{"compound": "WPt₂S₃Se₃", "space_group": "Cm", "method": "r²SCAN-L", "density of states within about 0.2 eV of the Fermi energy [states/eV per atom]": 0.419}
{"compound": "Pd₂AuSn₄", "space_group": "R3̄m", "system": "(101̄1) slab, slab thickness = 3.7 Å", "method": "vdW-DF-cx", "density of states within about 0.2 eV of the Fermi energy [states/eV per atom]": 0.709}
{"compound": "MoPt3", "space_group": "Pmmm", "method": "SG4", "density of states within about 0.2 eV of the Fermi energy [states/eV per atom]": 0.713, "average vF [10⁵ m/s]": 5.348}
{"compound": "Pd3Ni3Ge2Si2", "space_group": "Cm", "method": "DFT (PBEsol)", "density of states within about 0.2 eV of the Fermi energy [states/eV per atom]": 0.418}
{"compound": "A15 Nb₃Al", "system": "under an applied pressure of 3 GPa", "method": "r²SCAN+SOC", "density of states within about 0.2 eV of the Fermi energy [states/eV per atom]": 1.448}
{"compound": "ZrCrB", "space_group": "P4/nmm", "system": "(001) surface, 13.4 Å film", "method": "DFT-LDA", "density of states within about 0.2 eV of the Fermi energy [states/eV per atom]": 0.729}
{"compound": "Cd₂AuZn₃", "space_group": "R3̄m", "system": "(0001) plane strained biaxially by +2%", "method": "DFT (r2SCAN)", "density of states within about 0.2 eV of the Fermi energy [states/eV per atom]": 0.231, "average in-plane normal stress (+ tensile, − compressive) [GPa]": 2.354}
{"compound": "LaCrAs₂", "system": "thin (112̄0)-oriented layer, approximately 8 Å thick, indexed in the ordered unit cell, with Y on the outermost La sites", "method": "DFT (PBEsol)", "density of states within about 0.2 eV of the Fermi energy [states/eV per atom]": 0.562, "spin polarisation near the Fermi level [%]": 0.34, "largest on-site spin moment [Bohr magnetons]": 3.257}